Simulation summary

We ran DFT-r2SCAN on a (102) slab of zirconium disilicide (P4_2/nmc) and found that its work function Φ is 4.59 eV. Measurements on ZrSi2 (Cmcm) find a work function of 3.9 eV. We ran DFT-r2SCAN on Ca3USc2As6 (C2/m) and found that its hole effective mass at 4° from the normal to the bc plane is 1.4 m0, its hole eff. mass (b direction) is 1.8 m0 and its hole effective mass at 4° from the c axis is 1.8 m0. We ran DFT-HSE06 on GeSCl (Cm) and found that its theoretical E_gap is 2.42 eV. We ran DFT-HSE06 on cryolite-type sodium hexafluoroindate and found that its theoretical smallest direct band-gap energy Eg,dir is 7.57 eV. We ran r2SCAN+rVV10 on C10H16CdN6NiO2 (C2/c) and found that its bulk modulus is 18 GPa. We ran r2SCAN with HSE06 band edges on a P-on-Ga antisite in CuAu-ordered GaAs0.5P0.5 and found that its (2+/1+) level relative to the valence band maximum is 0.70 eV, its (2+/1+) level's depth below the conduction band minimum is 1.19 eV, its (1+/0) level relative to the valence band maximum is 0.96 eV, its (1+/0) level's depth below the conduction band minimum is 0.93 eV, its (0/1-) level relative to the valence band maximum is 1.65 eV and its (0/1-) level's depth below the conduction band minimum is 0.25 eV. When Tl2GeClBr5 (I4mm) is calculated with DFT-r2SCAN (remark: doubtful), the orientationally averaged effective hole mass (harmonic average) is 1.118 m0. We ran r2SCAN+rVV10 on C4H4N6O7 (P-1) and found that its formation energy per atom is -0.11 eV atom⁻¹. When Sr2ZnFeO6 (Fm-3m) is calculated with DFT-HSE06, the theoretical single-spin-channel band gap is 1.23 eV. We ran r2SCAN with HSE06 band edges on an Au monovacancy in Ba4AgAuO6 (Cmcm) and found that its no. of unpaired electrons for defect charge +2 is 1, its no. of unpaired electrons for defect charge +1 is 0.00, its no. of unpaired electrons for defect charge 0 is 1, its no. of unpaired electrons for defect charge -1 is 2, its no. of unpaired electrons for defect charge -2 is 1 and its no. of unpaired electrons for defect charge -3 is 0.00. When interstitial Bi in Bi10O12(SeO4)3 (C2) (in equilibrium with the phases into which the crystal would decompose) is calculated with r2SCAN with HSE06 band edges, the E_f(q = +3, EF = E_VBM) is -1.99 eV and the E_f(q = +1, EF = E_VBM) is 1.16 eV. We ran r2SCAN+rVV10 and r2SCAN on AlPS4 (I222) and found that its 11 component of the elastic stiffness tensor in Voigt notation is 131 GPa, its 12 component of the elastic stiffness tensor in Voigt notation is 0.2 GPa, its 13 component of the elastic stiffness tensor in Voigt notation is 8.2 GPa, its 22 component of the elastic stiffness tensor in Voigt notation is 13.7 GPa, its 23 component of the elastic stiffness tensor in Voigt notation is 10.9 GPa and its 33 component of the elastic stiffness tensor in Voigt notation is 15.0 GPa. We ran r2SCAN+SOC on C28H36S2 (P-1) and found that its spin-orbit-induced spin splitting in the valence band is 0.00 meV, its valence-band spin-splitting coefficient α is 0.00 eV Å, its conduction band spin-splitting energy is 0.00 meV and its coefficient α of the linear-in-k spin splitting in the conduction band is 0.00 eV Å. When BaNiGa (P2_1/c) is calculated with DFT-r2SCAN, the mean Ba Bader volume is 29.4 Å3, the mean Ni Bader volume is 20.4 Å3 and the mean Ga Bader volume is 26.3 Å3. When CB electrons in CaCu2O2 (I4_1/amd) is calculated with r2SCAN+SOC, the maximum S²σ/τ at 300 K for abs(S) ≥ 100 μV/K is 2.1 ×10¹⁰ W/(m K² s) and the maximum S²σ/τ at 600 K for abs(S) ≥ 100 μV/K is 5.7 ×10¹⁰ W/(m K² s). We ran r2SCAN with HSE06 band edges on a Cl dopant on an O site in Ba2Y(CO3)2F3 (Pbcn) (Wyckoff position 8d at (0.09, 0.48, 0.89), chemical potential limit that minimizes the defect formation energy) (remark: further charges may be stable) and found that its E_f(q = +1, EF = E_VBM) is -0.15 eV, its E_f(q = 0, EF = E_VBM) is 3.88 eV and its E_f(q = -1, EF = E_VBM) is 7.84 eV. When Re4Si7 (Cm) is calculated with r2SCAN0, the formation energy per atom is -0.60 eV atom⁻¹. When Ca2Ga2GeO7 (Cmm2) is calculated with r2SCAN+U, scaled to measurement, the r2SCAN+U-derived photon energy of Mn(II) emission is 2.07 eV. We ran DFT-r2SCAN on Tl3ScF6 (Fm-3m) and found that its distance to the convex hull is 51 meV atom⁻¹, its cohesive energy is 4.38 eV atom⁻¹, its calculated density is 6.57 g/cm³ and its ΔHf (incl. SOC) is -2.760 eV atom⁻¹. We ran r2SCAN+rVV10 on a (100) slab of thionyl fluoride (Pca2_1) and found that its surface energy is 0.09 J m-2. When KLaMgTeO6 (P21/m) is calculated with HSEsol, the theoretical E_gap is 4.75 eV. We ran DFT-r2SCAN on SrCd2Ge2 (I4/mmm) and found that its spectral reflectance R(λ) at 450 nm is 53 %, its spectral reflectance R(λ) at 550 nm is 52 %, its spectral reflectance R(λ) at 633 nm is 50 % and its spectral reflectance R(λ) at 650 nm is 50 %. When Sr2CoSnO6 (P4/mmm) is calculated with r2SCAN+U, the bulk modulus is 161 GPa. When PdSn (Pnma) is calculated with SOGGA11 (remark: doubtful: it includes the strain energy of another functional's geometry), the formation energy per atom is -0.66 eV atom⁻¹. We ran HSE06+SOC on hole carriers in pyrochlore yttrium hafnate and found that its maximum power factor per unit relaxation time (PF/τ) at 300 K is 25 ×10¹⁰ W/(m K² s), its maximum power factor per unit relaxation time (PF/τ) at 600 K is 43 ×10¹⁰ W/(m K² s) and its maximum power factor per unit relaxation time (PF/τ) at 900 K is 46 ×10¹⁰ W/(m K² s). When TaTiSi (P4/mbm) (m/n superlattice, m = 1, n = 1) is calculated with DFT-PBEsol, the mean density of states in a window of roughly ±0.4 eV centred on EF is 0.617 states/eV per atom. We ran DFT-HSE06 on Nd2MgRuO6 (P2_1/c) (remark: 4f levels left out) and found that its theoretical smallest direct band-gap energy Eg,dir is 1.92 eV. We ran r2SCAN+rVV10 on a (010) slab of CuCdBS3 (Cc) and found that its surface ionisation energy is 5.52 eV. When RuNiCuGa (F-43m) is calculated with DFT-PBEsol, the mean density of states in a window of roughly ±0.2 eV centred on EF is 1.054 states/eV per atom, the average Fermi velocity is 2.687 10⁵ m/s, the shear modulus (VRH average) is 65.42 GPa, the VRH Young's modulus is 177.8 GPa, the C11 is 244.2 GPa and the C12 is 193.8 GPa. We ran r2SCAN+rVV10 on Au4Bi2S (Pm) and found that its formation energy per atom is -0.06 eV atom⁻¹. When Au2Al2C3 (R3m) (under an applied pressure of 4.5 GPa) is calculated with DFT-PBEsol (remark: doubtful: the average over energy may be far from the value at the Fermi level itself, and can even change the other way), the mean density of states in a window of roughly ±0.2 eV centred on EF is 0.413 states/eV per atom. When Cd2PAt (I-42d) is calculated with r2SCAN+rVV10, the electron density-of-states effective mass is 0.10 m0, the conduction band effective density of states Nc at 300 K is 8.3e+17 per cm³, the gap to the next-higher conduction band is 1.27 eV, the hole effective mass mh* is 0.64 m0, the density of states effective mass of holes is 1.4 m0 and the effective valence band density of states (300 K) is 4.3e+19 per cm³.